First-principles data

ScSb3S6 [No. 11], n-type conduction by HSE06 + spin-orbit coupling -> Seebeck coefficient at 300 K (doping 1e+18 per cm³) -495 μV/K, Seebeck coefficient at 300 K (doping 1e+19 per cm³) -298 μV/K, Seebeck coefficient at 300 K (doping 1e+20 per cm³) -112 μV/K, Seebeck coefficient at 300 K (doping 1e+21 per cm³) -20 μV/K